Compound & Space group & System & Method & Remark & Result \\
\hline
Cs$_2$BaHgBr$_6$ & P2$_1$/c & - & r2SCAN+rVV10 & - & energy above the convex hull 61 meV/atom; cohesive energy (E$_{coh}$) 3.06 eV/atom; ρ$_{calc}$ 4.62 g cm⁻³; E$_{form}$ (SOC) -1.709 eV/atom \\
RhPt2B & Cm & - & r²SCAN & - & Rh 4d electron count per atom (filled states) 8.2; barycentre of the filled part of the Rh 4d band referenced to the Fermi energy -2.55 eV; Pt 5d electron count per atom (filled states) 8.9; barycentre of the filled part of the Pt 5d band referenced to the Fermi energy -3.75 eV; B 2p electron count per atom (filled states) 2.4; barycentre of the filled part of the B 2p band referenced to the Fermi energy -5.50 eV \\
NaSr$_2$AcS$_4$ & P2/m & - & r2SCAN+SOC & - & SOC-induced valence-band spin splitting 0.00 meV; coefficient α of the SOC-induced valence-band spin splitting 0.00 eV Å; conduction-electron spin splitting 0.00 meV; conduction-band spin-splitting coefficient α 0.00 eV Å \\
HfO$_2$ & Pca2$_1$ & ($\mathrm{Sr_{Hf}}$ + $\mathrm{Zr_{Hf}}$) complex & HSE06 & the host may rearrange around Sr_Hf–Zr_Hf(+1) & net spin magnetic moment m$_s$ at defect charge +1 1 μ_B \\
LiCaBiF$_6$ & P-31c & - & r²SCAN & - & electron effective mass m$_n$* (density of states) 1.2 mₑ; conduction band effective density of states N$_c$ at 300 K 3.2e+19 per cm³; CB1–CB2 separation 0.51 eV; effective mass of a hole (m*$_h$) 2.2 mₑ; hole DOS effective mass 3.0 mₑ; effective density of states in the valence band at 300 K 1.3e+20 per cm³ \\
CsKRuF$_6$ & Cm & - & HSE06 & - & calculated min. direct gap 2.57 eV \\
Cs$_6$Te$_2$Se & Immm & - & HSE06 & - & calculated electronic band gap 2.6 eV \\
Ba$_3$Ge$_2$P$_4$ & C2/c & - & r2SCAN+rVV10 & - & average Ba Bader charge 1.37 e; average Ge Bader charge 0.44 e; average P Bader charge -1.24 e \\